DFT results

* TiTe [#187]: r²SCAN unit-cell volume (2 atoms) 42.57 Å³
* vacancy-ordered double perovskite Cs2TeCl6: GGA-PBE unit cell volume 1248 Å³, number of atoms in the cell 36, volume per atom 34.66 Å³
* TiTaAl4 [#38]: r²SCAN unit cell volume 189.4 Å³, number of formula units Z 2
* D022 TaAl3: rSCAN unit cell volume 125.0 Å³, number of formula units Z 2
* chalcopyrite-type ZnSiP2: LDA unit cell volume (16 atoms) 292.4 Å³
* BaEr2NiO5 [#71]: SevenNet-0 (machine-learned potential) unit cell volume 246.7 Å³, number of formula units Z 2
* TiBr4 [#15]: PBE+D3(BJ) conventional cell volume 581.0 Å³, number of atoms in the cell 20
* Ga5ScN6 [#25]: GGA-PBEsol conventional cell volume (12 atoms) 141.9 Å³
* SmErIn2Se4 [P2/m]: r²SCAN+rVV10 volume of the unit cell (Z = 1) 225.6 Å³
* LuCu6N8 [Fm-3m]: SevenNet-l3i5 (machine-learned potential) unit-cell volume 809.3 Å³, number of formula units Z 4, volume per atom 13.49 Å³
* Ga [#166]: GGA-PBEsol cell volume V (hexagonal axes, 36 atoms) 790.8 Å³, volume per atom 21.97 Å³
* Ba4AgAu2Bi [#166]: HSE cell volume V (hexagonal axes, 24 atoms) 866.5 Å³
* Hf3CS2 [#166]: r²SCAN cell volume V (hexagonal axes) 279.9 Å³, number of formula units Z 3, volume per atom 15.55 Å³
* Li2MgHgF6 [#146]: r²SCAN+SOC cell volume (hexagonal axes, 30 atoms) 331.7 Å³
* Ta3Mo4 [#107]: PET-OMat-S (machine-learned potential) unit cell volume 234.1 Å³, number of formula units Z 2
* Ge3Si3N8 [#5]: PET-OMat-S (machine-learned potential) unit cell volume 298.8 Å³, number of formula units Z 2, volume per atom 10.67 Å³
* Hg2Cd4S3Se3 [#156]: r²SCAN volume of the conventional unit cell 328.7 Å³, number of atoms in the cell 12
* rutile HfO2 [#136]: r²SCAN unit cell volume 75.38 Å³, number of formula units Z 2, volume per atom 12.56 Å³
* Ba2Sc2P2N [#139]: SevenNet-l3i5 (machine-learned potential) unit cell volume (14 atoms) 373.5 Å³
* CaCu2S2 [P-3m1]: PBEsol+D3 cell volume 80.50 Å³, number of formula units Z 1
* wurtz-stannite Li2CdGeS4: HSE cell volume V (16 atoms) 342.7 Å³
* TiNbAlC [P63mc]: r²SCAN unit cell volume 113.3 Å³, number of formula units Z 2, volume per atom 14.17 Å³
* SrMnO3 [#194]: r²SCAN unit cell volume 124.5 Å³, number of formula units Z 2
* Pb4SSe2Te [#123]: SG4 cell volume V (8 atoms) 230.8 Å³